Calculated properties

## In2SnSe [I-42d]
DFT (PBEsol) results
cell volume: 516.4 Å³
number of formula units Z: 4
volume per atom: 32.27 Å³

## Al2HfTe5 [C2/m]
r2SCAN+rVV10 results
unit cell volume: 3083 Å³
number of atoms in the cell: 96

## NiCo3As3S5 [R3]
r2SCAN meta-GGA results
volume of the unit cell (hexagonal axes): 523.4 Å³
number of atoms in the cell: 36

## kesterite-type Cu2HgSnSe4
DFT (PBE) results
unit-cell volume (Z = 2): 410.1 Å³
volume per atom: 25.63 Å³

## Sb2SnSe5 [P1]
r2SCAN+D3(BJ) results
volume of the conventional unit cell (8 atoms): 266.1 Å³

## Na3SiH7 [P4/mbm]
DFT (PBEsol) results
conventional cell volume: 223.4 Å³
number of formula units Z: 2
volume per atom: 10.16 Å³

## LiMgSc2Pt2 [P-1]
r2SCAN meta-GGA results
cell volume V: 106.7 Å³
number of formula units Z: 1
volume per atom: 17.78 Å³

## Sb2Si3S6 [P-1]
r2SCAN+rVV10 results
unit-cell volume: 1195 Å³
number of formula units Z: 4

## La3IrCuNiAl3 [P-62m]
r2SCAN meta-GGA results
unit-cell volume: 375.4 Å³
number of atoms in the cell: 18
volume per atom: 20.86 Å³

## CaZn2N2 [P-3m1]
r2SCANh results
volume of the conventional unit cell (5 atoms): 61.05 Å³

## HfSnS4 [P-3m1]
vdW-DF-cx results
cell volume (6 atoms): 132.1 Å³

## Sc4Al3Ru [Im-3m]
DFT (PBEsol) results
volume of the conventional unit cell (Z = 2): 287.9 Å³

## Sr2PdIn2Sn4 [I4/mmm]
r2SCAN meta-GGA results
volume of the unit cell: 492.1 Å³
number of formula units Z: 2
volume per atom: 27.34 Å³

## MgYZn4 [P6/mmm]
MS2 results
unit cell volume: 107.3 Å³
number of formula units Z: 1
volume per atom: 17.88 Å³

## TaNbRh2Sn2 [Pm]
r2SCAN meta-GGA results
conventional cell volume: 467.5 Å³
number of formula units Z: 4
volume per atom: 19.48 Å³

## CuMnFeTe3 [P21/m]
r2SCAN+rVV10 results
cell volume V: 289.1 Å³
number of atoms in the cell: 12

## TiNbGe2Si2 [C2]
r2SCAN meta-GGA results
unit cell volume: 181.7 Å³
number of atoms in the cell: 12

## HgCdSTe [R3m]
MACE-MPA-0 (machine-learned potential) results
unit-cell volume (hexagonal axes, 24 atoms): 762.2 Å³

## MgCd4Se2Te3 [I-4m2]
WC results
unit cell volume (20 atoms): 618.0 Å³

## D022 titanium trialuminide
r2SCAN+rVV10 results
cell volume: 124.5 Å³
number of formula units Z: 2
volume per atom: 15.57 Å³

## In2SeS [P-6m2]
vdW-DF-C09 results
cell volume: 222.2 Å³
number of atoms in the cell: 8

## In3GaAlN5 [R3m]
DFT (PBEsol) results
unit cell volume (hexagonal axes, 30 atoms): 408.8 Å³

## β-Fe2PO5 [I4_1/amd]
rSCAN results
remark: not the ground state
conventional cell volume: 356.2 Å³
number of atoms in the cell: 32
volume per atom: 11.13 Å³

## Hf2I3Br3 [Pm]
PBE+D3(BJ) results
remark: doubtful
conventional cell volume: 266.3 Å³
number of atoms in the cell: 8

## L21 Co2MnGe
r2SCAN meta-GGA results
cell volume (16 atoms): 183.8 Å³
volume per atom: 11.49 Å³

## Ni2AlIn5 [P2/m]
PET-OMat-S (machine-learned potential) results
volume of the unit cell: 167.5 Å³
number of formula units Z: 1

## Ti2PN [P6_3/mmc]
r2SCAN+rVV10 results
cell volume: 96.48 Å³
number of formula units Z: 2

## MoOF4 [P4/n]
r2SCAN meta-GGA results
unit cell volume: 172.4 Å³
number of atoms in the cell: 12
volume per atom: 14.37 Å³

## GdCo2Ni2B [Cmm2]
PBE+U results
conventional cell volume: 299.8 Å³
number of formula units Z: 4

## W2As3TeSe3 [P312]
r2SCAN+rVV10 results
volume of the unit cell (Z = 2): 439.9 Å³

## Ca3Pt2 [P-3m1]
r2SCAN meta-GGA results
conventional cell volume: 124.9 Å³
number of formula units Z: 1
volume per atom: 24.99 Å³

## LaY3S4 [Pm-3m]
PET-OMAD-S (machine-learned potential) results
volume of the unit cell (Z = 1): 171.7 Å³